First-principles data

TiMn2Ga4 (I4/mmm) was studied in DFT-r2SCAN, where its ε2^inter(0.5 eV) equals 41, its ε2^inter(0.75 eV) equals 37, its ε2^inter(1 eV) equals 29, its ε2^inter(1.25 eV) equals 24, its ε2^inter(1.5 eV) equals 20 and its ε2^inter(2 eV) equals 19.
Al on Si's site in MgHgSi2P4 (I-4) (site 2b at 0 0 0.5, in the growth that favours it most) was studied in r2SCAN with HSE06 band edges, where its defect formation energy at the valence band maximum (q = 0) equals 1.60 eV and its defect formation energy at the valence band maximum (q = -1) equals 1.76 eV.